Calculated properties

- BaRh3Si6 (Cmcm): r²SCAN bare Drude plasma energy 2.61 eV, smallest principal value of unscreened ħω_p 1.35 eV, lowest plasmon energy 19.54 eV, solar-weighted absorptance of an optically thick sample 52 %, light transmittance τv of a 10 nm layer 25 %, energy width ΔE of the hyperbolic window 0.05 eV
- YMg₃Cu (Cmmm, orthorhombic): r²SCAN bare Drude plasma energy 3.87 eV, smallest principal value of unscreened ħω_p 2.90 eV, lowest plasmon energy 11.50 eV, negative of the ratio of the real to the imaginary part of the permittivity at 633 nm 0.89, solar-weighted absorptance of an optically thick sample 31 %, light transmittance τv of a 10 nm layer 31 %